Computed values

1. cubic ScZrRuFe (F4̄3m), (110) surface, 4.5 Å thick layer: PBEsol+DMFT coefficient of the T-linear term in the electronic heat capacity 52.60 mJ/(mol K²)
2. cubic ScIrCoAl (F4̄3m): PBEsol+DMFT coefficient of the T-linear term in the electronic heat capacity 1.368 mJ/(mol K²)
3. monoclinic CsVS₂ (C2/c), (100) surface, 10.2 Å thick layer: PBEsol+DMFT coefficient of the T-linear term in the electronic heat capacity 31.620 mJ/(mol K²)
4. trigonal VWP₂ (P3̄m1): PBEsol+DMFT coefficient of the T-linear term in the electronic heat capacity 5.772 mJ/(mol K²)
5. monoclinic Co₂Ag₃Al₃ (Cm), (010) surface, 4.3 Å thick layer: PBEsol+DMFT coefficient of the T-linear term in the electronic heat capacity 76.840 mJ/(mol K²)
6. MgNi6P4 (P-6m2): PBEsol+DMFT coefficient of the T-linear term in the electronic heat capacity 13.86 mJ/(mol K²)
7. tetragonal Ag₂CuAlSe₄ (I4̄), ε_[001] = +3.6%, uniaxial: PBEsol+DMFT coefficient of the T-linear term in the electronic heat capacity 18.016 mJ/(mol K²)
8. ScNi (Pm-3m): PBEsol+DMFT coefficient of the T-linear term in the electronic heat capacity 3.678 mJ/(mol K²)
9. Cr4AuGeC2 (P-6m2): PBEsol+DMFT coefficient of the T-linear term in the electronic heat capacity 23.176 mJ/(mol K²)
10. tetragonal HfTiRhCu₃ (P4mm): PBEsol+DMFT coefficient of the T-linear term in the electronic heat capacity 11.670 mJ/(mol K²)
11. tetragonal Hf₃Mn₂Pd (P4/mmm), (110) surface, 4.5 Å thick layer: PBEsol+DMFT coefficient of the T-linear term in the electronic heat capacity 79.50 mJ/(mol K²)
12. trigonal CMo₂ (P3̄m1): PBEsol+DMFT coefficient of the T-linear term in the electronic heat capacity 3.693 mJ/(mol K²) [experiment: MoC0.5 (α-CMo2, orthorhombic, Pbcn): Sommerfeld coefficient 3.41 mJ/(mol K²) (carbon ordered, low-temperature heat capacity)]
13. hexagonal ZrVS₂Se₂ (P6̄m2), in the unit cell of MoVS₂Se₂: PBEsol+DMFT coefficient of the T-linear term in the electronic heat capacity 15.372 mJ/(mol K²)
14. trigonal Zr₅VC₆ (P3̄m1): PBEsol+DMFT coefficient of the T-linear term in the electronic heat capacity 10.26 mJ/(mol K²)
15. tetragonal SrZrPd₂ (P4/mmm): PBEsol+DMFT coefficient of the T-linear term in the electronic heat capacity 5.840 mJ/(mol K²)
16. Ti4ZrC4 (I4/m): PBEsol+DMFT coefficient of the T-linear term in the electronic heat capacity 5.706 mJ/(mol K²)